r2SCAN+U+rVV10 gives CsMoH2Cl8 (P-1) a DOS effective mass md* of the conduction band of 6.2 m₀, a 300 K effective density of conduction-band states NC of 3.9e+20 cm^-3, an energy offset of the next same-spin conduction band of 0.04 eV, a valence-band hole effective mass of 10 m₀, a hole density-of-states effective mass of 7.8 m₀ and an effective density of states for holes at T = 300 K of 5.5e+20 cm^-3.
r2SCAN+rVV10 predicts that a-SiYAlON (29.6 at.% Si, 5.1 at.% Y, 1.8 at.% Al, 51.4 at.% O and 12.1 at.% N) (remark: a learned potential made the glass; this method failed its lab check; its conductivities tend to be low) has a κ at 300 K in the Allen-Feldman model of 0.868 W/m·K and a thermal diffusivity D at T = 300 K of 0.451 mm²/s.
r2SCAN+rVV10 gives Mo1 S1 (Pm, #6) a density ρ of 6.13 g/cm3, a signed distance to the hull of all other phases (positive above) of 53 meV per atom, a cohesive energy of 5.23 eV per atom and a density of states at the Fermi level of 0.20 per eV per atom.
r2SCAN+D3(BJ) predicts that an atomically thin sheet of Nb1 S8 W3 (Pm, #6) (1 layer thick) has an energy of cleavage of 0.5 J/m^2.
EAM (force field) predicts that L12 Pt3Al has a softest optical mode frequency at q = 0 (negative if unstable) of 93.15 1/cm.
DFT (r2SCAN) predicts that As1 Ca2 H1 (P4/nmm, #129) has an energy above the convex hull of 21 meV per atom, a cohesive energy of 3.46 eV per atom and a density ρ of 3.26 g/cm3.
optB88-vdW predicts that titanite-type CaSi2O5 (C2/c, #15) has a bulk modulus B0 of 169 GPa. As measured, it has a bulk modulus of 178.2 GPa (titanite A2/a, isothermal, A2/a phase stable above about 0.2 GPa, K' fixed at 4, high-pressure X-ray diffraction).
r2SCAN shifted to the HSE06 gap predicts that Ag1 Li2 Pa1 S4 (P2/m, #10) has a calculated E_onset − Eg of 0.38 eV, a photon energy at which the direct absorption coefficient reaches 10 μm⁻¹ of 2.19 eV, an absorption coefficient at 589 nm from direct transitions of 8.4 per μm and a photovoltaic efficiency limit of a 0.5 μm film from direct optical transitions of 23.6 %.
r2SCAN+U predicts that F11 O1 V4 (P-1, #2) has an energy above the convex hull of 0.0 meV per atom and a density ρ of 3.55 g/cm3.
r2SCAN+U+rVV10 gives Br6 Cs2 Sn1 V1 (Fm-3m, #225) an energy above the convex hull of 37 meV per atom, a density ρ of 4.46 g/cm3 and an E_form (SOC) of -1.444 eV per atom.
r2SCAN+rVV10 predicts that C6H4Cl2N2NiO (P2/c, #13) has a C44 of 18.2 GPa, a C55 of 8.7 GPa, a C66 of 6.7 GPa, a C15 of -1.7 GPa, a C25 of -4.2 GPa and a C35 of -6.1 GPa.
r2SCAN+rVV10 with HSE06 band edges predicts that the point defect Cr_Ge in alpha-GeTe (R3m, #160) (growth conditions most conducive to defect formation) has a defect formation energy ΔHD,q (q = +1, EF = EV) of 0.98 eV, a defect formation energy ΔHD,q (q = 0, EF = EV) of 1.06 eV and a defect formation energy ΔHD,q (q = -1, EF = EV) of 1.51 eV.
DFT (r2SCAN) gives Sc3 Se1 Si1 (P21/m, #11) a C46 of -5.5 GPa.
DFT (r2SCAN) predicts that In2 Pd1 Pt2 Ti3 Zn1 (Amm2, #38) has a C44 of 69.5 GPa, a C55 of 71.3 GPa and a C66 of 60.4 GPa.
DFT (r2SCAN) predicts that the Ga_Mg–Al_Mg pair in rock-salt MgO has a metastable (2+/+) charge transition level above the VBM of 4.72 eV and a metastable (+/0) charge transition level above the VBM of 4.31 eV.
DFT (r2SCAN) predicts that La5 Ni1 Pb3 (P63/mcm, #193) has a first-neighbor distance r(La–Ni) of 2.91 Å and a first-neighbor distance r(La–Pb) of 3.36 Å.
DFT (r2SCAN) gives Fe1 Ni3 Ti8 (P4/mmm, #123) an ωp of 3.81 eV, an RMS Fermi velocity of 3.26 ×10⁵ m/s, a ρλ of 11.7 ×10⁻¹⁶ Ω m², a minimum plasma frequency of 2.58 eV, a maximum plasma frequency of 4.30 eV and a ρλ product along the best axis of 9.16 ×10⁻¹⁶ Ω m².
DFT (r2SCAN) gives Ag9 Au2 Cu1 (P-1, #2) a resistivity–mean free path product along the worst axis of 11.5 ×10⁻¹⁶ Ω m².
DFT (r2SCAN) predicts that Cu2 Ga1 (Pnma, #62) has a spectral extent of optical hyperbolicity of 0.00 eV and an average interband dielectric loss factor ε″ over the 800–2500 nm band of 17.
DFT (r2SCAN) gives BaCu2Al3 (P6/mmm) a resistivity–mean free path product along the worst axis of 16.8 ×10⁻¹⁶ Ω m².
r2SCAN + SOC gives Ba4 N4 Zr1 (P-1, #2) (remark: The undoped crystal's own electrons and holes change the coefficient by 10 μV/K or more up to 10¹⁸ per cm³ at 900 K, and the second set's often at heavier doping and lower temperature too. Those values hang on the gap, and on giving electrons and holes the same relaxation time. r2SCAN usually makes a gap too narrow) an intrinsic electrical conductivity divided by the relaxation time at 600 K of 2.1e-05 ×10¹⁸ per Ω m s and an intrinsic electrical conductivity divided by the relaxation time at 900 K of 0.0025 ×10¹⁸ per Ω m s.
r2SCAN shifted to the HSE06 gap gives Cs2 F6 Rb1 Ru1 (Fm-3m, #225) an absorption coefficient at 589 nm from direct transitions of 0.00 per μm and a photovoltaic efficiency limit of a 0.5 μm film from direct optical transitions of 0.0 %.
DFT (r2SCAN) gives O12 Ta2 Y5 (C2/m, #12) an ε1 at 633 nm of 3.7 and an imaginary permittivity ε″ at 633 nm of 0.04.
DFT (PBEsol) gives the point defect Bi_Si (site 1 of 2) in ordered Mg0.5Zn1.5RhSi (P3m1, #156) (site fraction 1/8) a density of states within about 0.4 eV of the Fermi energy of 0.208 states/eV per atom.